CdAlAsSe (R3m) (temperature: 300, bands: hse06, carriers: electrons, doping: 19) was studied in AMSET without the carriers' screening of phonons (r²SCAN's bands fitted to HSE06's, with spin-orbit coupling), where its μ_n at 300 K from AMSET equals 596 cm2/V·s, its electron drift mobility along the second-best axis at T = 300 K from AMSET equals 588 cm2/V·s, its relative contribution of polar optical phonons to electron scattering in the pure crystal at 300 K equals 97 %, its inverse electron lifetime due to polar phonons in the impurity-free crystal at 300 K equals 21.2 per ps, its AMSET carrier mobility at an n-type doping level of 10¹⁹ cm⁻³ and T = 300 K equals 274 cm2/V·s and its n-type electrical conductivity from AMSET at a carrier density of 10¹⁹ cm⁻³ and T = 300 K equals 438 S/cm.